Calculated properties

Within HSE06 + spin-orbit coupling, holes in thenardite (Na2SO4) (Fddd) (remark: The holes are so heavy that they may hop rather than move in bands, which the calculation assumes) is found to have a peak τ-scaled power factor σS²/τ at 300 K of 14 ×10¹⁰ W/(m K² s), a peak τ-scaled power factor σS²/τ at 600 K of 16 ×10¹⁰ W/(m K² s) and a peak τ-scaled power factor σS²/τ at 900 K of 15 ×10¹⁰ W/(m K² s).